DFT results

Pnma CaZrO₃ (010) on top of Fm3̄m Cu (100) | r2SCAN+rVV10 (remark: it rests on a soft mode; this method missed its lab check) | static permittivity of the film along the normal: 47.1
P2₁ HfZrO₄ (001) on top of Fm3̄m TaC (100) | r2SCAN+rVV10 (remark: this method missed its lab check) | static permittivity of the film along the normal: 19.9